Computed values

PET-OMat-S (machine-learned potential) gives WC-type tantalum nitride a volume of the unit cell (2 atoms) of 21.92 Å³ and a volume per atom of 10.96 Å³.